DFT results

Crystal  Symmetry  System  Method  Remark  Result
MoGaO₃  C2/c, no. 15  (010)-oriented surface, 9.1 Å film  r2SCAN meta-GGA  not the ground state  mean distance to the nearest neighbour 1.886 Å; distance between the film's outermost nuclei 8.246 Å; shortest distance between two atoms 1.712 Å
Ni₃Ge₂  Pmma, no. 51  (101)-oriented surface, terminated by a half-occupied layer of Ge over 2 Ni  r2SCAN meta-GGA  -  work function 4.48 eV
SrGa₁₂O₁₉ magnetoplumbite  -  vacancy on the Ga sublattice (VGa), site 2a at 0 0 0, in the growth that favours it most  r2SCAN with HSE06 band edges  further charges may be stable; By its imaginary polar vibration the perfect crystal would distort at 0 K, and these numbers are for the undistorted form  formation energy with Fermi level at valence band top (charge +1) 6.03 eV; formation energy with Fermi level at valence band top (charge -1) 6.84 eV; formation energy with Fermi level at valence band top (charge -2) 7.45 eV; formation energy with Fermi level at valence band top (charge -3) 8.99 eV
Cr₂(SO₄)₃  R3̄, no. 148  -  optB86b-vdW  -  calculated band gap 1.87 eV
FeClF₆  P2₁, no. 4  -  HSE06 hybrid DFT  -  sizes of the largest moments within atomic spheres (Fe) 4.10 μB
ordered Mg₀.₅Cd₀.₅Se  P4̄m2, no. 115  +1.5% biaxial strain in the (100) plane, other dimensions held  HISS  -  calculated smallest direct gap 2.599 eV
Cu₄TiTe₄  I4̄2m, no. 121  -  HISS  -  elastic Debye temperature 235.6 K
ordered Mg₀.₅Zn₀.₅SiAs₂  I4̄, no. 82  at 300 K  r2SCAN meta-GGA  -  lattice thermal conductivity (a) 16 W/(m K); lattice thermal conductivity (b) 16 W/(m K); lattice thermal conductivity (c) 16 W/(m K)